We ran PET-OMat-S (machine-learned potential) on tetragonal lead yttrium iron oxide (Pb<sub>2</sub>YFe<sub>3</sub>O<sub>8</sub>) [P4/mmm, #123] and found that its unit cell volume is 183.3 Å³, its number of atoms in the cell is 14 and its volume per atom is 13.09 Å³.
We ran r2SCAN+rVV10 on ferroelectric lithium metatantalate and found that its cell volume V (hexagonal axes) is 312.0 Å³ and its number of formula units Z is 6.
When Pt8CoAuZn6 [Cmmm] is calculated with SevenNet-l3i5 (machine-learned potential), the cell volume V is 474.2 Å³ and the number of formula units Z is 2.
When rhombohedral indium gallium sulfide (InGaS<sub>3</sub>) [R32, #155] is calculated with DFT (PBEsol), the volume of the unit cell (hexagonal axes, Z = 6) is 597.5 Å³.
When tetragonal sodium lithium magnesium nitride (NaLi<sub>2</sub>Mg<sub>3</sub>N<sub>3</sub>) [I-4m2, #119] is calculated with DFT (r2SCAN), the unit cell volume (18 atoms) is 199.6 Å³ and the volume per atom is 11.09 Å³.
When orthorhombic cadmium mercury telluride (Cd<sub>2</sub>HgTe<sub>3</sub>) [Imm2, #44] is calculated with DFT (PBEsol), the unit cell volume is 411.2 Å³ and the number of formula units Z is 2.
We ran DFT (r2SCAN) on orthorhombic C3 Si2 Zr1 [Imm2, #44] and found that its cell volume is 145.6 Å³, its number of atoms in the cell is 12 and its volume per atom is 12.13 Å³.
When orthorhombic Al1 As2 B2 P1 [Imm2, #44] is calculated with DFT (r2SCAN), the unit cell volume (12 atoms) is 189.3 Å³.
When monoclinic scandium lead germanide (Sc<sub>4</sub>Pb<sub>5</sub>Ge<sub>3</sub>) [Cm, #8] is calculated with optPBE-vdW, the cell volume V (Z = 2) is 574.4 Å³ and the volume per atom is 23.93 Å³.
We ran PET-OMat-S (machine-learned potential) on MgSn4Se5 [R-3m] and found that its volume of the unit cell (hexagonal axes) is 795.4 Å³ and its number of formula units Z is 3.
We ran DFT (PBEsol) on orthorhombic Cd1 Mg3 Se2 Te2 [Pmmm, #47] and found that its volume of the unit cell is 188.8 Å³ and its number of formula units Z is 1.
When TiO2-II [Pbcn] is calculated with GFN1-xTB (tight binding), the volume of the conventional unit cell (Z = 4) is 109.9 Å³ and the volume per atom is 9.156 Å³.
When rhombohedral hafnium niobium carbide (Hf<sub>4</sub>NbC<sub>5</sub>) [R-3m, #166] is calculated with DFT (r2SCAN), the conventional cell volume (hexagonal axes, 30 atoms) is 366.6 Å³.
We ran MACE-MPA-0 (machine-learned potential) on tetragonal Sc-Rh-In compound Sc<sub>3</sub>RhIn<sub>2</sub> [P4/mmm, #123] and found that its unit cell volume is 124.2 Å³ and its number of atoms in the cell is 6.
We ran rev-vdW-DF2 on alpha-tin(II) oxide [P4/nmm, #129] and found that its unit-cell volume is 71.65 Å³ and its number of formula units Z is 2.
We ran DFT (r2SCAN) on orthorhombic zirconium(IV) oxide (ZrO<sub>2</sub>) [Pbcn, #60] and found that its unit cell volume is 149.3 Å³, its number of atoms in the cell is 12 and its volume per atom is 12.44 Å³.